DFT results

formula	symmetry	theory	resistivity times mean free path, ρλ (in the basal plane) [10⁻¹⁶ Ω m²]	resistivity times mean free path, ρλ (along c) [10⁻¹⁶ Ω m²]
AuPt	P4/mmm, tetragonal	DFT-LDA	6.576	8.294